HSE06 + spin-orbit coupling run on Au1 Ge1 P1 in #5, electron transport finished: peak thermoelectric power factor per relaxation time at 300 K for a thermopower magnitude of 100 μV/K or more = 5.3 ×10¹⁰ W/(m K² s), peak thermoelectric power factor per relaxation time at 600 K for a thermopower magnitude of 100 μV/K or more = 45 ×10¹⁰ W/(m K² s)
DFT-r2SCAN run on Sm(HCO2)3 in #160 (remark: 4f levels left out) finished: ΔE_hull = 125 meV/atom, density ρ = 3.70 g cm⁻³
DFT-PBEsol run on Co4PdCu in P-6 finished: elastic constant C44 = 75.20 GPa, Hill-averaged Poisson ratio = 0.326, speed of sound (longitudinal, polycrystalline) = 5.785 km s⁻¹, shear sound speed (polycrystalline) = 2.937 km s⁻¹, Θ_D (elastic) = 436.1 K
DFT-r2SCAN run on AgInSn3 in C2/m finished: g(E_F) = 0.42 per eV per atom
DFT-r2SCAN run on NbIr in Pmma, (101) surface, ending in Ir over Nb finished: surface relaxation Δz of the outer Ir atoms (relative to the slab center, outward positive) = -0.20 Å
DFT-r2SCAN run on Gd2Ir2Cu in Immm finished: ε_1 at 633 nm = 3.8, imaginary permittivity ε″ at 633 nm = 18
DFT-r2SCAN run on Au5 Li4 in #139 finished: electronic density of states N(E_F) with SO coupling = 0.19 per eV per atom
DFT-PBEsol run on Al2 Ga2 Se1 Te5 in #1 finished: directional harmonic mean hole mass ⟨1/m_h*⟩⁻¹ = 0.281 m₀, energy relative to the composition-weighted average of GaAlTe3 and GaAlSe3 in their Cc forms = 2.158 meV/atom
r2SCAN+rVV10 with HSE06 band edges run on P4/nmm ZrSiS (001) contact to P3_221 SiO2 (01-11) (remark: this method failed a lab check: a barrier's change between two metals on one substrate) finished: barrier height Φ_Bn = 3.26 eV, barrier height Φ_Bp = 4.61 eV
r2SCAN+rVV10 run on Ca1 Pt1 Sr2 in #63 finished: Pt 5d PDOS per atom integrated over occupied states = 9.6, occupied Pt 5d band center relative to the Fermi level = -3.03 eV
r2SCAN+rVV10 run on Cs1 Dy1 S2 in #166, at 300 K finished: frequency ω at which the normalized cumulative κ_L reaches 50% = 49 cm⁻¹, frequency ω at which the normalized cumulative κ_L reaches 90% = 108 cm⁻¹
r2SCAN+rVV10 run on Mn1 N2 Se2 in #164, +3% biaxial strain in the (0001) plane finished: magnetization M = 0.6 μB/atom